Crystal & Space group & Theory & Result \\
\hline
AgAuMg$_6$ & I4/mmm, No. 139 & hybrid DFT (HSE06) & unit cell volume (Z = 2) 322.1 Å³ \\
Ga2InN3 & I-4m2 & DFT (LDA) & volume of the conventional unit cell (12 atoms) 147.8 Å³ \\
CdSbAs & P3m1 & hybrid DFT (HSE06) & unit cell volume 74.76 Å³; number of atoms in the cell 3 \\
CdGaInSe$_2$Te$_2$ & C2, No. 5 & SCAN+rVV10 & cell volume (14 atoms) 428.4 Å³ \\
alpha-quartz O$_2$Si & - & Vashishta (force field) & unit-cell volume 113.2 Å³; number of atoms in the cell 9; volume per atom 12.58 Å³ \\
Hg$_2$O & Pn-3m, No. 224 & DFT (PBEsol) & unit-cell volume (6 atoms) 136.6 Å³; volume per atom 22.76 Å³ \\
Ga5PAs3Sb & Imm2 & r²SCAN+D3(BJ)-ATM & volume of the unit cell 461.9 Å³; number of atoms in the cell 20; volume per atom 23.09 Å³ \\
AgIn3Sb2Te2 & P-4m2 & r²SCAN+rVV10 & unit cell volume (Z = 1) 273.3 Å³ \\